Calculated properties

Y₄CuSeS₂ (space group P2/m, No. 10) by r2SCAN => unit cell volume (8 atoms) 179.1 Å³
ZrAuIn (space group F4̄3m, No. 216) by PET-OMAD-S (machine-learned potential) => volume of the conventional unit cell 264.5 Å³, number of atoms in the cell 12
GaP₃N₆ (space group C2/c, No. 15) by r2SCAN+rVV10 => unit-cell volume (Z = 8) 846.4 Å³
Sn2GeSiO8 (space group C2) by PBEsol => cell volume V 379.4 Å³, number of formula units Z 2
ordered KNaS₀.₅Se₀.₅ (space group P4mm, No. 99) by MACE-MPA-0 (machine-learned potential) => unit cell volume (6 atoms) 168.3 Å³
Hf2Zr2C3N (space group R3m) by PBEsol => unit cell volume (hexagonal axes) 293.4 Å³, number of formula units Z 3, volume per atom 12.23 Å³
orthorhombic CaSnO₃ by r2SCAN+rVV10 => cell volume V (20 atoms) 245.4 Å³, volume per atom 12.27 Å³
CoTiVO₄ (space group Imma, No. 74) by PBE+U => unit cell volume (28 atoms) 312.5 Å³
LaMn₂In₂B (space group P4/mmm, No. 123) by PBEsol => conventional cell volume 104.9 Å³, number of atoms in the cell 6
ZnTe (space group F4̄3m, No. 216) by LDA => volume of the unit cell (8 atoms) 216.7 Å³
ZrCu₂Cd (space group Fm3̄m, No. 225) by PBE => cell volume V 262.7 Å³, number of formula units Z 4
Si (space group Ia3̄, No. 206) by LDA => volume of the unit cell (16 atoms) 287.2 Å³, volume per atom 17.95 Å³
Hf₂B (space group R3̄m, No. 166) by HSE12s => volume of the conventional unit cell (hexagonal axes) 295.3 Å³, number of formula units Z 6
3C-SiC (space group F-43m) by PW91 => volume of the unit cell 84.11 Å³, number of formula units Z 4, volume per atom 10.51 Å³
K₃As₇ (space group P6₃, No. 173) by r2SCAN+rVV10 => unit cell volume (Z = 2) 663.2 Å³
Li7CuAl8O16 (space group R-3m) by HSE06 => cell volume V (hexagonal axes) 785.3 Å³, number of atoms in the cell 96
ordered Sn₀.₃₇₅Ge₀.₆₂₅ (space group P3m1, No. 156) by PBEsol => conventional cell volume 217.1 Å³, number of atoms in the cell 8
Sr₂BiI (space group R3̄m, No. 166) by PBEsol => volume of the unit cell (hexagonal axes, 12 atoms) 473.5 Å³
Ba₃MoO₆ (space group C2/m, No. 12) by r2SCAN => unit cell volume 337.4 Å³, number of formula units Z 2
Co₄Rh₃Pt (space group Fmm2, No. 42) by r2SCAN => unit cell volume 408.6 Å³, number of atoms in the cell 32, volume per atom 12.77 Å³
CoPt₂IrTe₆ (space group P3̄m1, No. 164) by r2SCAN+rVV10 => volume of the conventional unit cell 1862 Å³, number of atoms in the cell 80
ScAl₃N₄ (space group Amm2, No. 38) by PET-MAD-S 1.6 (machine-learned potential) => volume of the conventional unit cell 182.9 Å³, number of formula units Z 2
SrCuOSe (space group Cmcm, No. 63) by PBE => cell volume (Z = 4) 338.6 Å³
CuSn3 (space group P4/mmm) by PBEsol => unit-cell volume (4 atoms) 88.69 Å³